Calculated properties

1. triclinic diiron nickel tetraoxide [P-1, No. 2]: r²SCAN+U energy above competing phases 27 meV/atom
2. trigonal FeCoCsO4 [P31c, No. 159]: r²SCAN+U energy of formation -1.43 eV/atom